Simulation summary

Within r2SCAN+rVV10, Nb2CSe2 in R-3m is found to have an energy above hull of 12 meV/atom, a cohesive energy of 6.25 eV/atom, a states at Fermi level of 0.20 per eV per atom, an unenhanced Sommerfeld coefficient of 2.40 mJ/(mol K²) and a density of 6.75 g/cm³.
Within PBEsol+DMFT, NbRu3Co2 in P-6m2 is found to have an electronic heat capacity coefficient γ of 44.274 mJ/(mol K²).
RhPtBi2 in Pm was studied in r²SCAN, where its energy above hull equals 97 meV/atom, its cohesive energy equals 4.06 eV/atom, its states at Fermi level equals 0.45 per eV per atom, its unenhanced Sommerfeld coefficient equals 4.28 mJ/(mol K²), its density equals 14.07 g/cm³ and its formation energy with spin-orbit coupling equals -0.038 eV/atom.
Ba₆Ga₂Bi in Immm was studied in r²SCAN, where its energy above hull equals 45 meV/atom, its cohesive energy equals 2.76 eV/atom, its states at Fermi level equals 0.39 per eV per atom, its unenhanced Sommerfeld coefficient equals 8.19 mJ/(mol K²), its density equals 4.88 g/cm³ and its formation energy with spin-orbit coupling equals -0.512 eV/atom.
BaMgP₂O₇ in P2₁/c was studied in r²SCAN, where its isochoric heat capacity (50 K) equals 34 J/(mol K), its isochoric heat capacity (100 K) equals 80 J/(mol K), its isochoric heat capacity (200 K) equals 143 J/(mol K), its isochoric heat capacity (298 K) equals 182 J/(mol K), its isochoric heat capacity (600 K) equals 238 J/(mol K) and its isochoric heat capacity (1000 K) equals 258 J/(mol K).
Within r²SCAN, La6Ag3Al in P21/m is found to have an energy above hull of 42 meV/atom, a cohesive energy of 3.80 eV/atom, a states at Fermi level of 0.93 per eV per atom, an unenhanced Sommerfeld coefficient of 21.9 mJ/(mol K²) and a density of 6.66 g/cm³.
ordered AlP₀.₆As₀.₄ in Imm2 was studied in PET-OMAD-S (machine-learned potential), where its lowest optical phonon at the zone centre (negative if imaginary) equals 75.81 cm⁻¹, its mean linear thermal expansion coefficient at 300 K equals 2.855 10⁻⁶/K, its mean Grüneisen parameter at 300 K equals 0.398, its heat capacity at constant pressure at 300 K equals 42.66 J/(mol K) and its entropy at 298.15 K equals 49.28 J/(mol K).
B19 TiAu in Pmma was studied in PBEsol+DMFT, where its electronic heat capacity coefficient γ equals 15.720 mJ/(mol K²).